DFT-r2SCAN predicts that sodium metaborate (P21/c) has a computed smallest direct band-gap energy Eg,dir of 4.82 eV.